Computed values

Q: What does r2SCAN+rVV10 give for ReBr2Cl3 (space group P-1)?
A: The states at Fermi level with spin-orbit coupling is 0.52 per eV per atom.

Task: estimate the r2SCAN+rVV10 with HSE06 band edges result for a MoSeTe/SnS2 van der Waals heterostructure (remark: unreliable, as it has next to no gap).
Answer: electron barrier from the lower sheet into the upper 1.392 eV

Task: estimate the LDA+U result for monoclinic Cl2H4MnO2 (space group C2/m) (remark: not the ground state).
Answer: electron effective mass 0.43 m_e

Task: estimate the DFT-r2SCAN result for the (10-11) surface of Ba2CuO2Cl (space group R-3m).
Answer: surface energy 0.59 J/m2

Task: estimate the DFT-r2SCAN result for orthorhombic Fe2Ni5Si (space group Pbam).
Answer: magnetic moment 1.15 μB/atom

Task: estimate the DFT-r2SCAN result for monoclinic Al2Ga2Mg7 (space group C2/m).
Answer: mean Bader charge (Mg) 1.25 e, mean Bader charge (Ga) -2.96 e and mean Bader charge (Al) -1.42 e

Task: estimate the DFT-r2SCAN result for the LaPt/SiO2 interface (remark: a learned potential made the glass).
Answer: effective work function 3.023 eV and work function of the parted electrode 2.488 eV

Q: What does G0W0 from r2SCAN (with r2SCAN's spin-orbit coupling added) give for BiSc3(BO3)4 (space group R32)?
A: The calculated least direct gap by G0W0 with spin-orbit coupling is 5.23 eV and the calculated excess of the least direct gap over the band gap by G0W0 with spin-orbit coupling is 0.07 eV.

Task: estimate the TM result for monoclinic CaCs2O4Sn (space group P2/m).
Answer: electron effective mass 0.32 m_e

Task: estimate the DFT-r2SCAN result for rhombohedral CmAuAl4Ge2 (space group R-3m).
Answer: mean Bader basin volume (Cm) 21.8 Å³, mean Bader basin volume (Au) 39.4 Å³, mean Bader basin volume (Al) 8.3 Å³ and mean Bader basin volume (Ge) 33.1 Å³

Task: estimate the r2SCAN+rVV10 result for tetragonal BrCl2CsPb (space group P4/mbm).
Answer: mean Bader basin volume (Cs) 41.0 Å³, mean Bader basin volume (Pb) 23.8 Å³, mean Bader basin volume (Br) 42.4 Å³ and mean Bader basin volume (Cl) 35.4 Å³

Q: What does DFT-r2SCAN give for Sr3Au2Ge2 (space group C2/m)?
A: The states at Fermi level with spin-orbit coupling is 0.42 per eV per atom.